1. Lu6RhBi2 in P-62m, #189: DFT (r2SCAN) highest magnetic moment on any atom 0.22 μ_B, saturation magnetization 0.15 T, magnitude of the spin polarization at the Fermi level 32 %, FM stabilisation energy against the most favourable competing order 5 meV per magnetic atom
2. vanadium tetrafluoride in I4/mmm, #139: r2SCAN+U+rVV10 highest magnetic moment on any atom 0.76 μ_B, saturation magnetization 0.00 T, FM stabilisation energy against the most favourable competing order -31 meV per magnetic atom
3. FeTa2Te6 in C2/m, #12: r2SCAN+rVV10 (remark: the magnetic order is undecided) highest magnetic moment on any atom 2.64 μ_B, saturation magnetization 0.00 T, magnitude of the spin polarization at the Fermi level 0.00 %, FM stabilisation energy against the most favourable competing order -2 meV per magnetic atom
4. Cr3WO6 in R3, #146: r2SCAN+U highest magnetic moment on any atom 2.50 μ_B, saturation magnetization 0.00 T, FM stabilisation energy against the most favourable competing order -110 meV per magnetic atom